Q: What does r²SCAN give for Ca3Au7Ga4 (C2/m, no. 12)?
A: The hyperbolic window width is 0.00 eV and the ⟨ε2^inter⟩ (800–2500 nm) is 45.

Q: What does r²SCAN+rVV10 give for Ba2PtIn (Cm)?
A: The hyperbolic window width is 0.00 eV and the ⟨ε2^inter⟩ (800–2500 nm) is 28.

Q: What does r²SCAN give for Y6Ru5Zn (Cmmm, no. 65)?
A: The hyperbolic window width is 0.00 eV and the ⟨ε2^inter⟩ (800–2500 nm) is 41.

Task: estimate the r²SCAN result for omega-niobium.
Answer: hyperbolic window width 0.00 eV and ⟨ε2^inter⟩ (800–2500 nm) 52

Task: estimate the r²SCAN result for YScRuPt (P4mm, no. 99).
Answer: hyperbolic window width 0.00 eV and ⟨ε2^inter⟩ (800–2500 nm) 54

Task: estimate the r²SCAN result for Ca2AgZn4Al3 (P-4m2).
Answer: hyperbolic window width 0.00 eV and ⟨ε2^inter⟩ (800–2500 nm) 27

Q: What does r²SCAN+rVV10 give for Sr4Pd3Bi8 (P-4m2, no. 115)?
A: The hyperbolic window width is 0.00 eV and the ⟨ε2^inter⟩ (800–2500 nm) is 28.

Task: estimate the r²SCAN result for Ag3Ga3Sn (P63/mmc, no. 194).
Answer: hyperbolic window width 0.00 eV and ⟨ε2^inter⟩ (800–2500 nm) 69

Task: estimate the r²SCAN result for ZrAg3 (Pmmn, no. 59).
Answer: hyperbolic window width 0.00 eV and ⟨ε2^inter⟩ (800–2500 nm) 30

Task: estimate the r²SCAN result for ScCu2Al2 (I4/mmm).
Answer: hyperbolic window width 0.00 eV and ⟨ε2^inter⟩ (800–2500 nm) 27

Task: estimate the r²SCAN result for Zr2Nb2Pt (I4/mmm, no. 139).
Answer: hyperbolic window width 0.00 eV and ⟨ε2^inter⟩ (800–2500 nm) 51

Q: What does r²SCAN give for In8Sb (I4/mmm, no. 139)?
A: The hyperbolic window width is 0.00 eV and the ⟨ε2^inter⟩ (800–2500 nm) is 71.

Task: estimate the r²SCAN result for Nb14MoSn (P4/mmm).
Answer: hyperbolic window width 0.00 eV and ⟨ε2^inter⟩ (800–2500 nm) 56

Q: What does r²SCAN give for YIrZn (Cmcm)?
A: The hyperbolic window width is 0.00 eV and the ⟨ε2^inter⟩ (800–2500 nm) is 33.

Task: estimate the r²SCAN result for Ba2Pd4SnGe3 (P-4m2).
Answer: hyperbolic window width 0.00 eV and ⟨ε2^inter⟩ (800–2500 nm) 37

Task: estimate the r²SCAN result for Y3Ni4Ga4 (Immm, no. 71).
Answer: hyperbolic window width 0.00 eV and ⟨ε2^inter⟩ (800–2500 nm) 41

Q: What does r²SCAN give for Ag5Zn4Ga (P4/mmm, no. 123)?
A: The hyperbolic window width is 0.00 eV and the ⟨ε2^inter⟩ (800–2500 nm) is 24.

Task: estimate the r²SCAN result for Mg2Cu2Zn (Immm, no. 71).
Answer: hyperbolic window width 0.00 eV and ⟨ε2^inter⟩ (800–2500 nm) 34

Task: estimate the r²SCAN result for BaIn2Sn2 (I4/mmm, no. 139).
Answer: hyperbolic window width 0.00 eV and ⟨ε2^inter⟩ (800–2500 nm) 41

Q: What does r²SCAN give for YIr2 (P63/mmc, no. 194)?
A: The hyperbolic window width is 0.00 eV and the ⟨ε2^inter⟩ (800–2500 nm) is 60.

Task: estimate the r²SCAN result for Mg2Ag5In3 (C2/m, no. 12).
Answer: hyperbolic window width 0.00 eV and ⟨ε2^inter⟩ (800–2500 nm) 50

Q: What does r²SCAN give for Hf5Al3C (P63/mcm)?
A: The hyperbolic window width is 0.00 eV and the ⟨ε2^inter⟩ (800–2500 nm) is 31.

Q: What does r²SCAN give for CaNiCuAl (R3m, no. 160)?
A: The hyperbolic window width is 0.00 eV and the ⟨ε2^inter⟩ (800–2500 nm) is 14.

Task: estimate the r²SCAN result for AgAl (Pmmn).
Answer: hyperbolic window width 0.00 eV and ⟨ε2^inter⟩ (800–2500 nm) 45

Q: What does r²SCAN give for RhPdBi2 (P-3m1, no. 164)?
A: The hyperbolic window width is 0.00 eV and the ⟨ε2^inter⟩ (800–2500 nm) is 42.

Task: estimate the r²SCAN result for Sc2MgNb (P4/mmm, no. 123).
Answer: hyperbolic window width 0.00 eV and ⟨ε2^inter⟩ (800–2500 nm) 37

Task: estimate the r²SCAN result for YMg3Pd4 (P4/mmm).
Answer: hyperbolic window width 0.00 eV and ⟨ε2^inter⟩ (800–2500 nm) 41

Task: estimate the r²SCAN result for La2Pd9Al16 (Immm, no. 71).
Answer: hyperbolic window width 0.00 eV and ⟨ε2^inter⟩ (800–2500 nm) 38

Task: estimate the r²SCAN result for CaPdCuAl (R3m, no. 160).
Answer: hyperbolic window width 0.00 eV and ⟨ε2^inter⟩ (800–2500 nm) 12

Task: estimate the r²SCAN result for CaY2Si6 (P6/mmm, no. 191).
Answer: hyperbolic window width 0.00 eV and ⟨ε2^inter⟩ (800–2500 nm) 46

Task: estimate the r²SCAN result for SrCa4InAl5 (P-6m2, no. 187).
Answer: hyperbolic window width 0.00 eV and ⟨ε2^inter⟩ (800–2500 nm) 35

Q: What does r²SCAN give for Zr3Rh2Au3 (P-62m)?
A: The hyperbolic window width is 0.00 eV and the ⟨ε2^inter⟩ (800–2500 nm) is 41.